Simulation summary

Ba4Cu3O6Se in Im-3m | r2SCAN+U | unit cell volume (28 atoms): 485.5 Å³
Cu3Mg2O5 in Imm2 | PBEsol | unit cell volume: 210.5 Å³ | number of atoms in the cell: 20 | volume per atom: 10.53 Å³
Heusler AlPd2Zr | r2SCANh | unit cell volume (Z = 4): 263.7 Å³
Ge2Hf3Ni4Si2 in Immm | r²SCAN | unit cell volume (22 atoms): 312.8 Å³